Computed values

Compound; Space group; System; Method; CIELAB a*; CIE 1976 colour parameter b*; Chroma C*; Planar-surface αs [%]; T_vis (daylight, 10 nm thick film) [%]; Photon-energy span of the hyperbolic band [eV]
tetragonal NaHg; I4/mmm; wavelength: 800, thickness: 10; GGA-PBEsol; 8; 1; 8; 24; 57; 0.15